DFT results

At the r²SCAN + spin-orbit coupling level, mobile holes (h⁺) in ScYO2Te (P2_1/m, #11) shows a highest power factor over relaxation time (300 K) of 9.5 ×10¹⁰ W/(m K² s), a highest power factor over relaxation time (600 K) of 23 ×10¹⁰ W/(m K² s) and a highest power factor over relaxation time (900 K) of 33 ×10¹⁰ W/(m K² s).

At the DFT (r2SCAN) level, ZnFe2V (P4/mmm, #123) shows a density of 7.59 g/cm³.

At the r²SCAN + spin-orbit coupling level, TaTlOBr4 (C2, #5) shows a valence spin splitting of 0.00 meV and a conduction spin splitting of 1 meV.

According to DFT-PBEsol, Pt6SiGe3 (C2/m) has a volume of 15.6 Å³/atom.

According to DFT (r2SCAN), Co4ZnSi3 (R3) has a lattice constant a of 6.229 Å, a lattice constant c of 7.843 Å, a density of 7.285 g/cm³, a mean distance to the nearest neighbour of 2.281 Å, a shortest distance from Zn to its first shell of neighbours of 2.380 Å and a longest distance from Zn to its first shell of neighbours of 2.730 Å.

According to DFT (LDA), InAg2Ti (F-43m, #216) has a density of states within about 0.2 eV of the Fermi level of 0.625 states/eV per atom and a mean Fermi velocity of 3.195 10⁵ m/s.

According to DFT (r2SCAN), FeNiS4 (P2_1/c, #14) has a shear modulus of 101 GPa and a Young's modulus of 235 GPa.

At the r²SCAN+rVV10 shifted to the HSE06 gap level, CuBi2F12 (P-1, #2) shows a refractive index at 589 nm (at 32° from c) of 1.70, a refractive index at 589 nm (at 13° from b) of 1.71 and a refractive index at 589 nm (at 44° from a) of 1.94.

According to r²SCAN, from the optical spectrum, WNb3Te7Se (R3m, #160) has a plasma energy of the free electrons of 2.20 eV.

At the PET-OMat-S (machine-learned potential) level, GaCd2LiS4 (I-42m, #121) (ε_biax = +1.5% in the (001) plane) shows an energy relative to the unstrained cell of 1.573 meV/atom and a mean in-plane stress, positive in tension of 0.702 GPa.

At the hybrid DFT (HSE06) level, Nb2CuLaO7Cl (P4/mmm, #123) shows a theoretical least direct gap of 2.52 eV.

At the hybrid DFT (HSE06) level, substitutional gallium on the aluminum site in amorphous AlNO (atomic ratio Al:N:O = 42.9:14.3:42.9) (⟨…⟩ over sites) (remark: this method failed its lab check in oxides; a learned potential made the glass) shows a transition level above valence band (-1/-2) of 3.10 eV, a transition level below conduction band (-1/-2) of 1.47 eV, a transition level above valence band (0/-2) of 3.97 eV and a transition level below conduction band (0/-2) of 0.60 eV.